DFT results

Task: estimate the r2SCAN result for La2ZnIrO6 (P21/c).
Answer: lattice vibrational free energy at 50 K 54 meV/atom, lattice vibrational free energy at 100 K 52 meV/atom, lattice vibrational free energy at 200 K 40 meV/atom, lattice vibrational free energy at 298 K 19 meV/atom, lattice vibrational free energy at 600 K -82 meV/atom and lattice vibrational free energy at 1000 K -273 meV/atom

Task: estimate the r2SCAN result for Nb4GaC3 (niobium gallium carbide) (P63/mmc).
Answer: lattice vibrational free energy at 50 K 64 meV/atom, lattice vibrational free energy at 100 K 63 meV/atom, lattice vibrational free energy at 200 K 53 meV/atom, lattice vibrational free energy at 298 K 36 meV/atom, lattice vibrational free energy at 600 K -53 meV/atom and lattice vibrational free energy at 1000 K -227 meV/atom

Q: What does r2SCAN give for Ag2In2GeO6 (C2/m)?
A: The lattice vibrational free energy at 50 K is 60 meV/atom, the lattice vibrational free energy at 100 K is 57 meV/atom, the lattice vibrational free energy at 200 K is 45 meV/atom, the lattice vibrational free energy at 298 K is 24 meV/atom, the lattice vibrational free energy at 600 K is -75 meV/atom and the lattice vibrational free energy at 1000 K is -262 meV/atom.

Task: estimate the r2SCAN result for perovskite CuSeO3 (Pnma).
Answer: lattice vibrational free energy at 50 K 65 meV/atom, lattice vibrational free energy at 100 K 63 meV/atom, lattice vibrational free energy at 200 K 53 meV/atom, lattice vibrational free energy at 298 K 35 meV/atom, lattice vibrational free energy at 600 K -55 meV/atom and lattice vibrational free energy at 1000 K -231 meV/atom

Task: estimate the r²SCAN+rVV10 result for Sr2CaMgSe4 (P2/m).
Answer: lattice vibrational free energy at 50 K 25 meV/atom, lattice vibrational free energy at 100 K 20 meV/atom, lattice vibrational free energy at 200 K -2 meV/atom, lattice vibrational free energy at 298 K -36 meV/atom, lattice vibrational free energy at 600 K -182 meV/atom and lattice vibrational free energy at 1000 K -437 meV/atom

Task: estimate the r²SCAN+rVV10 result for Ge(SO4)2 (C2/c).
Answer: lattice vibrational free energy at 50 K 99 meV/atom, lattice vibrational free energy at 100 K 97 meV/atom, lattice vibrational free energy at 200 K 89 meV/atom, lattice vibrational free energy at 298 K 76 meV/atom, lattice vibrational free energy at 600 K 5 meV/atom and lattice vibrational free energy at 1000 K -140 meV/atom

Task: estimate the r2SCAN result for intermetallic NiCu (P63/mmc).
Answer: lattice vibrational free energy at 50 K 36 meV/atom, lattice vibrational free energy at 100 K 34 meV/atom, lattice vibrational free energy at 200 K 19 meV/atom, lattice vibrational free energy at 298 K -6 meV/atom, lattice vibrational free energy at 600 K -125 meV/atom and lattice vibrational free energy at 1000 K -342 meV/atom

Q: What does r2SCAN give for orthorhombic MgSiN2 (Pna21)?
A: The lattice vibrational free energy at 50 K is 99 meV/atom, the lattice vibrational free energy at 100 K is 98 meV/atom, the lattice vibrational free energy at 200 K is 95 meV/atom, the lattice vibrational free energy at 298 K is 86 meV/atom, the lattice vibrational free energy at 600 K is 31 meV/atom and the lattice vibrational free energy at 1000 K is -94 meV/atom.

Task: estimate the r2SCAN result for Tl2Pt(CN)4 (P21/c).
Answer: lattice vibrational free energy at 50 K 85 meV/atom, lattice vibrational free energy at 100 K 80 meV/atom, lattice vibrational free energy at 200 K 60 meV/atom, lattice vibrational free energy at 298 K 32 meV/atom, lattice vibrational free energy at 600 K -89 meV/atom and lattice vibrational free energy at 1000 K -302 meV/atom

Task: estimate the r2SCAN result for ScTaP (Pnma).
Answer: lattice vibrational free energy at 50 K 42 meV/atom, lattice vibrational free energy at 100 K 41 meV/atom, lattice vibrational free energy at 200 K 28 meV/atom, lattice vibrational free energy at 298 K 6 meV/atom, lattice vibrational free energy at 600 K -103 meV/atom and lattice vibrational free energy at 1000 K -306 meV/atom

Task: estimate the r²SCAN+rVV10 result for C2H8Li2N8O8 (C2/c).
Answer: lattice vibrational free energy at 50 K 169 meV/atom, lattice vibrational free energy at 100 K 168 meV/atom, lattice vibrational free energy at 200 K 162 meV/atom, lattice vibrational free energy at 298 K 151 meV/atom, lattice vibrational free energy at 600 K 93 meV/atom and lattice vibrational free energy at 1000 K -27 meV/atom

Q: What does r2SCAN give for CuPt2S4 (copper platinum sulfide) (P2/m)?
A: The lattice vibrational free energy at 50 K is 43 meV/atom, the lattice vibrational free energy at 100 K is 40 meV/atom, the lattice vibrational free energy at 200 K is 26 meV/atom, the lattice vibrational free energy at 298 K is 2 meV/atom, the lattice vibrational free energy at 600 K is -111 meV/atom and the lattice vibrational free energy at 1000 K is -320 meV/atom.

Task: estimate the r2SCAN result for TbCuS2 (terbium copper sulfide) (P21/c).
Answer: lattice vibrational free energy at 50 K 33 meV/atom, lattice vibrational free energy at 100 K 29 meV/atom, lattice vibrational free energy at 200 K 10 meV/atom, lattice vibrational free energy at 298 K -19 meV/atom, lattice vibrational free energy at 600 K -151 meV/atom and lattice vibrational free energy at 1000 K -386 meV/atom

Task: estimate the r²SCAN+rVV10 result for NbBr4 (C2/m).
Answer: lattice vibrational free energy at 50 K 24 meV/atom, lattice vibrational free energy at 100 K 18 meV/atom, lattice vibrational free energy at 200 K -8 meV/atom, lattice vibrational free energy at 298 K -44 meV/atom, lattice vibrational free energy at 600 K -200 meV/atom and lattice vibrational free energy at 1000 K -467 meV/atom

Q: What does r2SCAN give for Sr2DyNbO6 (P21/c)?
A: The lattice vibrational free energy at 50 K is 55 meV/atom, the lattice vibrational free energy at 100 K is 52 meV/atom, the lattice vibrational free energy at 200 K is 40 meV/atom, the lattice vibrational free energy at 298 K is 20 meV/atom, the lattice vibrational free energy at 600 K is -82 meV/atom and the lattice vibrational free energy at 1000 K is -273 meV/atom.

Q: What does r²SCAN+U give for CuNiInF6 (copper nickel indium fluoride) (P-31c)?
A: The lattice vibrational free energy at 50 K is 45 meV/atom, the lattice vibrational free energy at 100 K is 42 meV/atom, the lattice vibrational free energy at 200 K is 27 meV/atom, the lattice vibrational free energy at 298 K is 3 meV/atom, the lattice vibrational free energy at 600 K is -111 meV/atom and the lattice vibrational free energy at 1000 K is -320 meV/atom.

Task: estimate the r2SCAN result for half-Heusler HfCoSb.
Answer: lattice vibrational free energy at 50 K 32 meV/atom, lattice vibrational free energy at 100 K 29 meV/atom, lattice vibrational free energy at 200 K 12 meV/atom, lattice vibrational free energy at 298 K -16 meV/atom, lattice vibrational free energy at 600 K -145 meV/atom and lattice vibrational free energy at 1000 K -376 meV/atom

Q: What does r2SCAN give for K4Be3O5 (C2/c)?
A: The lattice vibrational free energy at 50 K is 72 meV/atom, the lattice vibrational free energy at 100 K is 70 meV/atom, the lattice vibrational free energy at 200 K is 58 meV/atom, the lattice vibrational free energy at 298 K is 39 meV/atom, the lattice vibrational free energy at 600 K is -55 meV/atom and the lattice vibrational free energy at 1000 K is -234 meV/atom.

Task: estimate the r2SCAN result for VAs (vanadium arsenide) (Cmcm).
Answer: lattice vibrational free energy at 50 K 38 meV/atom, lattice vibrational free energy at 100 K 36 meV/atom, lattice vibrational free energy at 200 K 22 meV/atom, lattice vibrational free energy at 298 K -2 meV/atom, lattice vibrational free energy at 600 K -117 meV/atom and lattice vibrational free energy at 1000 K -329 meV/atom

Task: estimate the r2SCAN result for intermetallic LaMg2Pd (Cmcm).
Answer: lattice vibrational free energy at 50 K 26 meV/atom, lattice vibrational free energy at 100 K 21 meV/atom, lattice vibrational free energy at 200 K -2 meV/atom, lattice vibrational free energy at 298 K -35 meV/atom, lattice vibrational free energy at 600 K -183 meV/atom and lattice vibrational free energy at 1000 K -438 meV/atom

Q: What does r2SCAN give for HoCr6Ge6 (holmium chromium germanide) (Amm2)?
A: The lattice vibrational free energy at 50 K is 33 meV/atom, the lattice vibrational free energy at 100 K is 30 meV/atom, the lattice vibrational free energy at 200 K is 13 meV/atom, the lattice vibrational free energy at 298 K is -15 meV/atom, the lattice vibrational free energy at 600 K is -143 meV/atom and the lattice vibrational free energy at 1000 K is -372 meV/atom.

Q: What does r2SCAN give for Nd3RuO7 (Amm2)?
A: The lattice vibrational free energy at 50 K is 58 meV/atom, the lattice vibrational free energy at 100 K is 56 meV/atom, the lattice vibrational free energy at 200 K is 45 meV/atom, the lattice vibrational free energy at 298 K is 26 meV/atom, the lattice vibrational free energy at 600 K is -71 meV/atom and the lattice vibrational free energy at 1000 K is -255 meV/atom.

Task: estimate the r2SCAN result for CaAgScF6 (calcium silver scandium fluoride) (P42nm).
Answer: lattice vibrational free energy at 50 K 44 meV/atom, lattice vibrational free energy at 100 K 40 meV/atom, lattice vibrational free energy at 200 K 24 meV/atom, lattice vibrational free energy at 298 K -1 meV/atom, lattice vibrational free energy at 600 K -120 meV/atom and lattice vibrational free energy at 1000 K -334 meV/atom

Task: estimate the r²SCAN+rVV10 result for Bi3GaS6 (bismuth gallium sulfide) (Cmc21).
Answer: lattice vibrational free energy at 50 K 30 meV/atom, lattice vibrational free energy at 100 K 24 meV/atom, lattice vibrational free energy at 200 K 2 meV/atom, lattice vibrational free energy at 298 K -31 meV/atom, lattice vibrational free energy at 600 K -175 meV/atom and lattice vibrational free energy at 1000 K -425 meV/atom

Q: What does r2SCAN give for AuCd-type MoPt?
A: The lattice vibrational free energy at 50 K is 30 meV/atom, the lattice vibrational free energy at 100 K is 27 meV/atom, the lattice vibrational free energy at 200 K is 9 meV/atom, the lattice vibrational free energy at 298 K is -20 meV/atom, the lattice vibrational free energy at 600 K is -151 meV/atom and the lattice vibrational free energy at 1000 K is -385 meV/atom.

Task: estimate the r²SCAN+U result for MgMo2O4 (magnesium molybdenum oxide) (Fd-3m).
Answer: lattice vibrational free energy at 50 K 69 meV/atom, lattice vibrational free energy at 100 K 68 meV/atom, lattice vibrational free energy at 200 K 60 meV/atom, lattice vibrational free energy at 298 K 46 meV/atom, lattice vibrational free energy at 600 K -33 meV/atom and lattice vibrational free energy at 1000 K -194 meV/atom

Q: What does r²SCAN+rVV10 give for Ba5P5I3 (C2/m)?
A: The lattice vibrational free energy at 50 K is 23 meV/atom, the lattice vibrational free energy at 100 K is 16 meV/atom, the lattice vibrational free energy at 200 K is -12 meV/atom, the lattice vibrational free energy at 298 K is -52 meV/atom, the lattice vibrational free energy at 600 K is -216 meV/atom and the lattice vibrational free energy at 1000 K is -493 meV/atom.

Task: estimate the r²SCAN+rVV10 result for Cu2CrS4 (copper chromium sulfide) (I-42m).
Answer: lattice vibrational free energy at 50 K 46 meV/atom, lattice vibrational free energy at 100 K 43 meV/atom, lattice vibrational free energy at 200 K 28 meV/atom, lattice vibrational free energy at 298 K 5 meV/atom, lattice vibrational free energy at 600 K -108 meV/atom and lattice vibrational free energy at 1000 K -315 meV/atom

Task: estimate the r2SCAN result for K2S2O7 (C2/c).
Answer: lattice vibrational free energy at 50 K 86 meV/atom, lattice vibrational free energy at 100 K 83 meV/atom, lattice vibrational free energy at 200 K 70 meV/atom, lattice vibrational free energy at 298 K 50 meV/atom, lattice vibrational free energy at 600 K -42 meV/atom and lattice vibrational free energy at 1000 K -217 meV/atom

Q: What does r2SCAN give for Cr2S3 (chromium sulfide) (P21/m)?
A: The lattice vibrational free energy at 50 K is 47 meV/atom, the lattice vibrational free energy at 100 K is 45 meV/atom, the lattice vibrational free energy at 200 K is 35 meV/atom, the lattice vibrational free energy at 298 K is 15 meV/atom, the lattice vibrational free energy at 600 K is -86 meV/atom and the lattice vibrational free energy at 1000 K is -279 meV/atom.

Task: estimate the r²SCAN+rVV10 result for Mn3AlTe6 (manganese aluminum telluride) (Pm).
Answer: lattice vibrational free energy at 50 K 22 meV/atom, lattice vibrational free energy at 100 K 15 meV/atom, lattice vibrational free energy at 200 K -12 meV/atom, lattice vibrational free energy at 298 K -50 meV/atom, lattice vibrational free energy at 600 K -212 meV/atom and lattice vibrational free energy at 1000 K -487 meV/atom

Task: estimate the r²SCAN+rVV10 result for C5H6O4 (P-1).
Answer: lattice vibrational free energy at 50 K 202 meV/atom, lattice vibrational free energy at 100 K 201 meV/atom, lattice vibrational free energy at 200 K 195 meV/atom, lattice vibrational free energy at 298 K 185 meV/atom, lattice vibrational free energy at 600 K 135 meV/atom and lattice vibrational free energy at 1000 K 31 meV/atom